First-principles data

compound & symmetry & system & method & remark & result & experimental value \\
\hline
CsRbNa2S2 & P4mm & - & r2SCAN+rVV10 & - & nearest neighbours (Na–S) 2.80 Å; nearest neighbours (Cs–S) 3.43 Å; nearest neighbours (Rb–S) 3.49 Å & - \\
BaRhIrSn₂ & I4̄m2 & - & DFT (LDA) & doubtful: it includes the strain energy of another functional's geometry & formation energy -0.5 eV per atom & - \\
AgCuIn₂Te₄ & I4̄2m & - & r2SCAN+rVV10 & - & nearest neighbours (Cu–Te) 2.56 Å; nearest neighbours (Ag–Te) 2.76 Å; nearest neighbours (In–Te) 2.82 Å & - \\
ScAgF₄ & P4/mmm & - & r2SCAN+D3(BJ)-ATM & - & mean electronic relative permittivity 2.879; long-wavelength refractive index (mean over directions) 1.697; birefringence (extraordinary less ordinary index) 0.013 & - \\
crystalline MoWN₂ on amorphous zirconia & - & - & DFT (r2SCAN) & a learned potential made the glass; this method failed its lab check & effective work function 3.993 eV & - \\
TaZrW₂C₄ & P2/m & - & DFT (r2SCAN) & - & density 12.88 g/cm³; mean distance to the nearest neighbour 2.205 Å; lattice constant a 5.439 Å; lattice constant b 3.159 Å; lattice constant c 5.478 Å; β of the conventional cell 109.5 ° & - \\
inverse perovskite Ca₃SnO & - & - & r2SCANh & - & formation energy -1.8 eV per atom & - \\
C₆H₄Cl₂MnN₂ & P2₁/c & - & r2SCAN+rVV10 & - & volume 14 Å³ per atom & - \\
Ba₂Pt₃AgBi₄ & P4̄m2 & - & r2SCAN+rVV10 & - & formation energy -0.6 eV per atom & - \\
C₆H₄CoN₄O₂ & P2₁2₁2₁ & - & r2SCAN+rVV10 & - & electron mass (along a) 34 m_e & - \\
Pd₄Ag₃Zn & I4/mmm & - & DFT (r2SCAN) & metallic, and in good metals electrons carry most of the heat & bulk over shear modulus 3.81; longitudinal sound speed 4.19 km/s; transverse sound speed 1.85 km/s; mean sound speed 2.08 km/s; Debye temperature 248 K; minimum lattice thermal conductivity 0.70 W/(m K) & - \\
Cu₂ZnSiSe₂S₂ & C2 & at a temperature of 600 K & DFT (r2SCAN) & - & lattice thermal conductivity 2.6 W/(m K); isotopically pure lattice thermal conductivity 2.6 W/(m K); lattice thermal conductivity in 100 nm grains 1.5 W/(m K); lattice thermal diffusivity 1.2 mm²/s; isochoric heat capacity 2.08 MJ/(m³ K); heat capacity weighted anharmonic linewidth percent of frequency 5.9 & - \\
Ir₃Rh₃TiAl & Fmmm & - & DFT (PBEsol) & - & calculated band gap 0.0 eV & - \\
Li6FeO6 & R-3 & - & r2SCAN+U & - & calculated whole band gap of the insulating spin 1.95 eV & - \\
C₆H₁₇BClN & P2₁ & - & r2SCAN+rVV10 & - & energy above hull 116 meV/atom; cohesive energy 4.04 eV/atom; density 1.23 g/cm³ & - \\
InGa₂AlO₆ & R3̄ & biaxial ε∥ = +0.75%, (0001) plane & DFT (PBEsol) & - & lowest optical phonon at the zone centre (negative if imaginary) 113.4 cm⁻¹; mean electronic relative permittivity 4.139; long-wavelength refractive index (mean over directions) 2.034; birefringence (extraordinary less ordinary index) -0.180 & - \\
CaGe₄O₉ & C2 & Ca vacancy defect (v_Ca) & r2SCAN with HSE06 band edges & - & zero phonon line (electron capture at charge -1) 3.19 eV; relaxation energy (electron capture at charge -1) 1.36 eV; mean phonon energy (electron capture at charge -1) 61 meV; lower bound on the Huang Rhys factor (electron capture at charge -1) 22.4; classical barrier to nonradiative capture (electron capture at charge -1) 0.62 eV; emission peak if radiative (electron capture at charge -1) 1.83 eV & - \\
Li₃Ni₂PdO₆ & C2/m & - & hybrid DFT (HSE06) & - & calculated band gap 0.1 eV & - \\
BaTiV2O8 & C2/m & - & DFT (r2SCAN) & - & r2SCAN gap without the coupling 2.77 eV & - \\
RaBiBS₄ & C2/m & - & r2SCAN+rVV10 & - & mean Bader basin volume (Ra) 30.2 Å³; mean Bader basin volume (Bi) 24.7 Å³; mean Bader basin volume (B) 4.0 Å³; mean Bader basin volume (S) 30.3 Å³ & - \\
ThSnI₆ & P3̄1c & - & r2SCAN+rVV10 & - & distance to the next valence band 0.63 eV & - \\
nantokite (copper(I) chloride) & - & - & optB88-vdW & - & elastic constant C33 58.3 GPa; elastic constant C44 11.0 GPa; elastic constant C66 11.0 GPa & C44 = 15.35 GPa (sphalerite) \\
Ru₂Ir & C2/m & recoil-free γ-ray resonance absorption by iridium-193 & DFT (r2SCAN) & - & isomer shift against Ir metal (Ir) 0.82 mm/s & - \\
yttrium oxybromide (YOBr) & P4/nmm & - & r2SCAN+rVV10 shifted to the HSE06 gap & - & refractive index at 589 nm (across c) 2.05; refractive index at 589 nm (along c) 1.95 & - \\